Computed values

## Ba2MnO4 (space group Pnma), (102) surface
DFT (r2SCAN) results
surface energy: 0.7 J/m2

## cubic perovskite BaMoO3 (space group Pm-3m), (211) surface
DFT (r2SCAN) results
surface energy: 1.4 J/m2

## AgSTl (010) surface (space group Pbca)
DFT (r2SCAN) results
surface energy: 0.3 J/m2

## CrHo3O6 (0001) surface (space group R-3)
DFT (r2SCAN) results
remark: may be polar
surface energy: 1.6 J/m2

## CoSSe (001) surface (space group P2_13), 11.1 Å thick film
DFT (r2SCAN) results
surface energy: 0.4 J/m2

## Zr3RhNi2Ga3 (space group P-62m), (10-10) surface, 6.0 Å film
DFT-PBEsol results
surface energy: 2.4 J/m2

## Ag2CdS2Se2Si (110) surface (space group Fmm2), 8.5 Å thick film
optPBE-vdW results
remark: doubtful: it includes the strain energy of another functional's geometry
surface energy: 0.7 J/m2

## As16HgSn8Zn7 (105) surface (space group I-4)
DFT (r2SCAN) results
surface energy: 0.7 J/m2